DFT results

According to r2SCAN, quasi-harmonic to first order, at constant pressure, with the electrons' part, if any, orthorhombic La$_3$B$_2$N$_4$ (Immm, no. 71) has a heat capacity at constant pressure at 300 K (r2SCAN) of 165.6 J/(mol K). At the r2SCAN, quasi-harmonic to first order, at constant pressure, with the electrons' part, if any level, cubic CsPaO$_3$ (Pm$\bar{3}$m, no. 221) shows a heat capacity at constant pressure at 300 K (r2SCAN) of 112.0 J/(mol K). At the r2SCAN, quasi-harmonic to first order, at constant pressure, with the electrons' part, if any level, monoclinic Be$_2$GeO$_4$ (Pc, no. 7) shows a heat capacity at constant pressure at 300 K (r2SCAN) of 103.6 J/(mol K). At the r2SCAN, quasi-harmonic to first order, at constant pressure, with the electrons' part, if any level, orthorhombic Ni$_2$PdP (Cmcm, no. 63) shows a heat capacity at constant pressure at 300 K (r2SCAN) of 94.0 J/(mol K).